Simulation summary

crystal  symmetry  functional  static index of refraction (electronic only)  ε_inf  RI at 589 nm  threshold energy for direct absorption of 1 per micrometer [eV]  theoretical optical absorption onset relative to E_g [eV]  threshold energy for direct absorption of 10 per micrometer [eV]
TaFeRuAl  F-43m  r²SCAN shifted to the HSE06 gap  4.71  22.2  5.51  1.36  0.18  1.66